C26 Lu6 Zr21 (I4mm, tetragonal) by r2SCAN -> cell volume (106 atoms) 1441 Å³, volume per atom 13.59 Å³
Ba4 In6 O13 (Iba2, orthorhombic) by HSE06 -> conventional cell volume (92 atoms) 1447 Å³
Ca1 Co2 Sn2 (I4/mmm, tetragonal) by HISS -> cell volume (10 atoms) 195.2 Å³, volume per atom 19.52 Å³
SrMg2InGe (I4mm) by PBEsol -> volume of the conventional unit cell (10 atoms) 250.1 Å³
Ge1 Mg4 O8 Si1 (P3m1, trigonal) by LDA -> volume of the conventional unit cell 146.4 Å³, number of formula units Z 1
L10 PdPt (P4/mmm) by CHGNet 0.3.0 (machine-learned potential) -> conventional cell volume 31.11 Å³, number of atoms in the cell 2, volume per atom 15.55 Å³
Ag2 Ca1 Ga2 Sr1 (P-3m1, trigonal) by r2SCAN+SOC -> conventional cell volume 143.4 Å³, number of atoms in the cell 6
hexagonal close-packed platinum by PET-OMAD-S (machine-learned potential) -> cell volume 30.21 Å³, number of atoms in the cell 2
Ag3 Fe5 O9 (Cm, monoclinic) by r2SCAN -> volume of the conventional unit cell (34 atoms) 413.4 Å³
zinc-blende tantalum monocarbide by r2SCAN -> volume of the unit cell (8 atoms) 111.8 Å³
Cr1 V1 (Cmmm, orthorhombic) by mBEEF -> volume of the conventional unit cell (4 atoms) 47.74 Å³, volume per atom 11.93 Å³
Ba2YbTaO6 (Fm-3m) by PBE -> conventional cell volume 607.6 Å³, number of formula units Z 4, volume per atom 15.19 Å³
Al1 Mo2 Ti3 (P4/mmm, tetragonal) by PBEsol -> unit cell volume (6 atoms) 93.68 Å³
B1 P1 Si2 (I-42d, tetragonal) by PBEsol -> unit cell volume (Z = 4) 241.7 Å³, volume per atom 15.11 Å³
Ba3 Ca1 La2 N4 (Pm, monoclinic) by PBEsol -> cell volume V 251.3 Å³, number of formula units Z 1
LiCuS (P63/mmc) by PET-OMAD-S (machine-learned potential) -> unit cell volume 86.09 Å³, number of atoms in the cell 6
Nb1 Re2 V1 (Fm-3m, cubic) by PBE -> unit cell volume 243.7 Å³, number of formula units Z 4
Al1 Au1 Mg2 (Cmcm, orthorhombic) by r2SCAN -> unit cell volume (16 atoms) 295.7 Å³
Cr1 Mn1 V4 (P4/mmm, tetragonal) by r2SCAN+rVV10 -> conventional cell volume 73.38 Å³, number of atoms in the cell 6
MgRh3 (Pm-3m) by r2SCAN -> volume of the unit cell 56.80 Å³, number of atoms in the cell 4
Cr1 S4 Se2 V2 (Pc, monoclinic) by r2SCAN+rVV10 -> unit cell volume 329.2 Å³, number of atoms in the cell 18, volume per atom 18.29 Å³
C2 Si1 Ti2 W1 (P-6m2, hexagonal) by LDA -> conventional cell volume 138.2 Å³, number of formula units Z 2
perovskite magnesium metagermanate by rigid-ion Morse (force field) -> cell volume 187.9 Å³, number of formula units Z 4
Ba3 Bi1 N1 (P6_3/mmc, hexagonal) by PBEsol -> unit cell volume 327.4 Å³, number of formula units Z 2